When C<sub>6</sub>H<sub>22</sub>N<sub>2</sub>O<sub>6</sub>P<sub>2</sub> in P2<sub>1</sub>/c is calculated with r²SCAN+rVV10, the cell volume is 608.0 Å³ and the number of formula units Z is 2. When Heusler MgNi<sub>2</sub>In is calculated with PET-OMat-S (machine-learned potential), the cell volume is 235.4 Å³ and the number of formula units Z is 4.